Simulation summary

compound & method & remark & result \\
\hline
a-Al$_{0.55}$Si$_{0.45}$O$_{0.83}$N$_{0.6}$ & r²SCAN+rVV10 & a learned potential made the glass & harmonic heat capacity at 100 K 0.203 J/g·K; harmonic heat capacity at 150 K 0.367 J/g·K; harmonic heat capacity at 200 K 0.514 J/g·K; harmonic heat capacity at 250 K 0.639 J/g·K; harmonic heat capacity at 300 K 0.742 J/g·K; harmonic heat capacity at 400 K 0.891 J/g·K \\
a-S$_{33}$Sb$_{31}$Se$_{25}$Ge$_{11}$ & r²SCAN+rVV10 & a learned potential made the glass & harmonic heat capacity at 100 K 0.217 J/g·K; harmonic heat capacity at 150 K 0.262 J/g·K; harmonic heat capacity at 200 K 0.286 J/g·K; harmonic heat capacity at 250 K 0.299 J/g·K; harmonic heat capacity at 300 K 0.307 J/g·K; harmonic heat capacity at 400 K 0.316 J/g·K \\
a-Ta$_2$O$_5$-SrO (molar ratio 43.9:56.1) & r²SCAN+rVV10 & a learned potential made the glass & harmonic heat capacity at 100 K 0.154 J/g·K; harmonic heat capacity at 150 K 0.214 J/g·K; harmonic heat capacity at 200 K 0.259 J/g·K; harmonic heat capacity at 250 K 0.293 J/g·K; harmonic heat capacity at 300 K 0.318 J/g·K; harmonic heat capacity at 400 K 0.351 J/g·K \\
amorphous Al40Hf36Ta24 oxide & r²SCAN+rVV10 & a learned potential made the glass & harmonic heat capacity at 100 K 0.131 J/g·K; harmonic heat capacity at 150 K 0.204 J/g·K; harmonic heat capacity at 200 K 0.264 J/g·K; harmonic heat capacity at 250 K 0.311 J/g·K; harmonic heat capacity at 300 K 0.348 J/g·K; harmonic heat capacity at 400 K 0.396 J/g·K \\
amorphous Si58Ca42 oxide & r²SCAN+rVV10 & a learned potential made the glass & harmonic heat capacity at 100 K 0.293 J/g·K; harmonic heat capacity at 150 K 0.446 J/g·K; harmonic heat capacity at 200 K 0.565 J/g·K; harmonic heat capacity at 250 K 0.658 J/g·K; harmonic heat capacity at 300 K 0.733 J/g·K; harmonic heat capacity at 400 K 0.842 J/g·K \\
W$_{73}$Ni$_{27}$ metallic glass & r2SCAN & a learned potential made the glass; some cells are partly ordered & harmonic heat capacity at 100 K 0.112 J/g·K; harmonic heat capacity at 150 K 0.137 J/g·K; harmonic heat capacity at 200 K 0.148 J/g·K; harmonic heat capacity at 250 K 0.154 J/g·K; harmonic heat capacity at 300 K 0.158 J/g·K; harmonic heat capacity at 400 K 0.161 J/g·K \\
a-Sb$_{10}$Se$_{90}$ & r²SCAN+rVV10 & a learned potential made the glass & harmonic heat capacity at 500 K 0.295 J/g·K; harmonic heat capacity at 600 K 0.296 J/g·K \\
a-TiO$_2$-Nb$_2$O$_5$-HfO$_2$ (molar ratio 69:14.9:16.1) & r²SCAN+rVV10 & a learned potential made the glass & harmonic heat capacity at 100 K 0.190 J/g·K; harmonic heat capacity at 150 K 0.302 J/g·K; harmonic heat capacity at 200 K 0.392 J/g·K; harmonic heat capacity at 250 K 0.459 J/g·K; harmonic heat capacity at 300 K 0.509 J/g·K; harmonic heat capacity at 400 K 0.574 J/g·K \\
a-C$_{0.8}$H$_{0.2}$ (mass density 2.796 g cm⁻³) & r²SCAN+rVV10 & a learned potential made the glass; the glass is under strong stress & harmonic heat capacity at 500 K 1.33 J/g·K; harmonic heat capacity at 600 K 1.55 J/g·K \\
a-SnO$_2$-SiO$_2$-In$_2$O$_3$ (molar ratio 60.1:30.6:9.3) & r²SCAN+rVV10 & a learned potential made the glass & harmonic heat capacity at 100 K 0.173 J/g·K; harmonic heat capacity at 150 K 0.258 J/g·K; harmonic heat capacity at 200 K 0.325 J/g·K; harmonic heat capacity at 250 K 0.378 J/g·K; harmonic heat capacity at 300 K 0.419 J/g·K; harmonic heat capacity at 400 K 0.474 J/g·K \\
a-HfO$_2$-TiO$_2$-SiO$_2$-Al$_2$O$_3$ (molar ratio 45.4:25.9:20.5:8.1) & r²SCAN+rVV10 & a learned potential made the glass & harmonic heat capacity at 500 K 0.495 J/g·K; harmonic heat capacity at 600 K 0.517 J/g·K \\
a-Hf$_{0.62}$Zr$_{0.38}$O$_2$ & r²SCAN+rVV10 & a learned potential made the glass & harmonic heat capacity at 100 K 0.131 J/g·K; harmonic heat capacity at 150 K 0.199 J/g·K; harmonic heat capacity at 200 K 0.252 J/g·K; harmonic heat capacity at 250 K 0.292 J/g·K; harmonic heat capacity at 300 K 0.320 J/g·K; harmonic heat capacity at 400 K 0.357 J/g·K \\